DFT results

formula, space group, theory, result
trigonal Hg4S2SeTe, P3m1, r2SCAN, unit-cell volume 469.0 Å³; number of atoms in the cell 16; volume per atom 29.31 Å³
Nd2CoGe2, C2/m, r2SCAN, cell volume V (Z = 4) 438.2 Å³; volume per atom 21.91 Å³
B2 TiOs, Pm-3m, rev-vdW-DF2, conventional cell volume 29.27 Å³; number of formula units Z 1
trigonal ordered Sn1.25Si0.75C, P3m1, r2SCAN, volume of the conventional unit cell 213.8 Å³; number of atoms in the cell 12
MoPtNi2, I4/mmm, r2SCAN, unit-cell volume (8 atoms) 102.9 Å³
rhombohedral iron palladium (FePd), R-3m, PBE, "conventional cell volume (hexagonal axes, Z = 3) 83.37 Å³; volume per atom 13.90 Å³"
monoclinic LaAg3Ga intermetallic, Cm, BEEF-vdW, unit-cell volume (Z = 2) 224.3 Å³
trigonal Y2CN2O2, P-3m1, PBEsol, unit cell volume 95.62 Å³; number of atoms in the cell 7; volume per atom 13.66 Å³